Simulation summary

## BiPr (Fm$\bar{3}$m)
r2SCAN+rVV10 results
unit-cell volume: 277.3 Å³
number of formula units Z: 4

## L12 Cu$_{3}$Ag
optB86b-vdW results
cell volume V (4 atoms): 52.42 Å³
volume per atom: 13.10 Å³

## V$_{5}$Cs$_{2}$O$_{13}$ (I4mm)
r2SCAN+U results
volume of the unit cell (40 atoms): 715.2 Å³

## NiBiO$_{3}$ (R$\bar{3}$)
r2SCAN+U results
volume of the conventional unit cell (hexagonal axes, 30 atoms): 376.8 Å³

## Bi$_{4}$Li$_{3}$La$_{3}$ (I$\bar{4}$3d)
DFT-PBEsol results
unit cell volume: 1026 Å³
number of formula units Z: 4

## MoWS$_{2}$Te$_{2}$ (P3m1)
optB88-vdW results
unit cell volume: 133.6 Å³
number of formula units Z: 1

## ZnCd$_{2}$SeTe$_{2}$ (P3m1)
DFT-r2SCAN results
conventional cell volume (Z = 1): 184.7 Å³

## Co2AgCu (I4/mmm)
DFT-r2SCAN results
cell volume: 102.5 Å³
number of formula units Z: 2

## ilmenite-type MgSnO3 (R-3)
r2SCANh results
cell volume (hexagonal axes, 30 atoms): 335.4 Å³

## TaRh6In5 (Cmmm)
DFT (LDA) results
conventional cell volume (24 atoms): 377.5 Å³

## AsSb$_{3}$Se$_{4}$Te$_{2}$ (Pm)
PET-OMat-S+D3(BJ) (machine-learned potential) results
conventional cell volume (10 atoms): 272.5 Å³

## TiHf$_{8}$ScN$_{12}$ (C2/m)
DFT-r2SCAN results
conventional cell volume: 536.4 Å³
number of formula units Z: 2

## Zn$_{2}$Ni$_{6}$C (Fm$\bar{3}$m)
PET-OMat-S (machine-learned potential) results
conventional cell volume: 388.7 Å³
number of formula units Z: 4

## ordered ZnS$_{0.25}$Se$_{0.25}$Te$_{0.5}$ (I$\bar{4}$2m)
PBEsol+D3(BJ)+U results
unit cell volume: 367.8 Å³
number of atoms in the cell: 16

## BiInRb$_{2}$Cl$_{6}$ (Fm$\bar{3}$m)
DFT-r2SCAN results
unit cell volume: 1426 Å³
number of formula units Z: 4

## PdCs$_{2}$As$_{2}$ (Cmcm)
r2SCAN+rVV10 results
unit cell volume: 662.6 Å³
number of atoms in the cell: 20

## Fe$_{4}$Ti$_{3}$P$_{4}$ (Immm)
DFT-r2SCAN results
cell volume V (Z = 2): 267.5 Å³

## CdHg4STe4 (Imm2)
DFT-PBEsol results
volume of the conventional unit cell: 648.9 Å³
number of formula units Z: 2

## GaZn$_{3}$Co (R$\bar{3}$m)
DFT-r2SCAN results
volume of the unit cell (hexagonal axes): 243.8 Å³
number of formula units Z: 3
volume per atom: 16.25 Å³

## SrH2CdO2Cl2 (P3m1)
DFT-r2SCAN results
volume of the unit cell (Z = 1): 132.7 Å³

## ordered K$_{0.5}$Rb$_{0.5}$O (Imm2)
DFT-HSE06 results
unit-cell volume: 168.8 Å³
number of atoms in the cell: 8

## AlGaAu (F$\bar{4}$3m)
revPBE results
volume of the unit cell: 231.6 Å³
number of atoms in the cell: 12
volume per atom: 19.30 Å³

## Al$_{4}$CuTa$_{5}$ (P4/mmm)
SevenNet-l3i5 (machine-learned potential) results
unit cell volume: 164.3 Å³
number of atoms in the cell: 10

## HfBa$_{2}$Se$_{4}$ (I4/mmm)
r2SCAN+D3(BJ) results
cell volume (Z = 2): 430.9 Å³
volume per atom: 30.78 Å³

## fluorite TiO$_{2}$
DFT-r2SCAN results
volume of the unit cell: 110.6 Å³
number of atoms in the cell: 12

## LiBC$_{4}$As$_{4}$ (P$\bar{4}$3m)
r2SCAN+D3(BJ)-ATM results
cell volume V: 297.9 Å³
number of formula units Z: 1

## SnGa$_{2}$CdP$_{4}$ (I$\bar{4}$2m)
HSEsol results
volume of the unit cell (16 atoms): 355.2 Å³

## ordered Mg$_{0.25}$Cd$_{0.5}$Zn$_{0.25}$O (P3m1)
MACE-MPA-0 (machine-learned potential) results
volume of the unit cell (8 atoms): 116.5 Å³

## Sc$_{2}$SbPO$_{6}$ (R3m)
DFT-PBEsol results
unit-cell volume (hexagonal axes): 431.6 Å³
number of formula units Z: 3
volume per atom: 14.39 Å³

## FeNi (P2/m)
SevenNet-l3i5 (machine-learned potential) results
unit-cell volume (Z = 4): 90.84 Å³

## HfTiZr2S8 (C2)
HSE06+D3 results
cell volume V (24 atoms): 530.5 Å³

## TlLu$_{3}$C (Pm$\bar{3}$m)
DFT-r2SCAN results
cell volume V: 107.2 Å³
number of atoms in the cell: 5